ordered AuSe0.5S0.5 (Cm) by r2SCAN+rVV10 → energy above hull 4 meV/atom, cohesive energy 3.44 eV/atom, density 9.32 g/cm³, formation energy with spin-orbit coupling -0.082 eV/atom
I4/mmm WSi2(001) on P-3m1 ZrS2(0001) by r2SCAN+rVV10 (remark: this method failed a lab check: work of separation) → work of separation 0.92 J/m²
Ca3SnS4 (P4/mmm) by rev-vdW-DF2 → volume 23.3 Å³ per atom
Sr2Mn3(HPO4)2(PO4)2 (P21/c) by r2SCAN+U → energy above hull 0.0 meV/atom, density 3.68 g/cm³
Zr4C2SbS (P-6m2) by HSE → energy of formation -1.25 eV per atom
WMoSe4 (P-6m2), Se on Mo's site by r2SCAN+rVV10 with HSE06 band edges (remark: further charges may be stable) → zero phonon line (electron capture at charge 0) 0.79 eV, relaxation energy (electron capture at charge 0) 0.05 eV, emission peak if radiative (electron capture at charge 0) 0.74 eV, emission width at 300 K (electron capture at charge 0) 0.12 eV
Cu2BeSiS4 (I-42m) by r2SCAN+SOC → undoped conductivity over relaxation time (900 K) 0.00013 ×10¹⁸ per Ω m s
Ta7Se2S (Cm) by r2SCAN+rVV10 → density 13.36 g/cm³, energy above competing phases 48 meV/atom, cohesive energy 7.19 eV/atom, states at Fermi level 0.46 per eV per atom
zirconium(IV) nitride (Fd-3m) by r²SCAN → calculated band gap 0.97 eV [lab value: Zr3N4 (phase not stated): band gap = 2.2 eV (approximate value)]
cubic Laves phase YCo2 (Fd-3m) by GGA-PBEsol → lowest optical phonon at the zone centre (negative if imaginary) 113.6 cm⁻¹
SrCa2Ni (Cmcm) by r2SCAN+rVV10 → states at the Fermi level per eV per atom of its element (Sr 4d) 0.58, states at the Fermi level per eV per atom of its element (Ca 3d) 0.34, states at the Fermi level per eV per atom of its element (Ni 3d) 0.23
sinoite (disilicon dinitride oxide), Hf_Si defect, in the growth limit that most favours this defect by r2SCAN with HSE06 band edges → formation energy with Fermi level at valence band top (charge +1) 1.71 eV, formation energy with Fermi level at valence band top (charge 0) 2.20 eV, formation energy with Fermi level at valence band top (charge -1) 8.02 eV, formation energy with Fermi level at valence band top (charge -2) 13.16 eV, formation energy with Fermi level at valence band top (charge -3) 20.23 eV
Zn7Se6Te (R3m) by Stillinger-Weber (force field) → bulk modulus 72 GPa
Ni5Zn2Al (I4/mmm), (101) surface, outermost layer half a plane of Zn, subsurface Ni and Ni by r²SCAN → work function 4.51 eV
WZnAl2 (I4/mmm) by HSE → volume 14.7 Å³ per atom
Zr10GeSb6 (P-31m) by r²SCAN → bulk modulus 121 GPa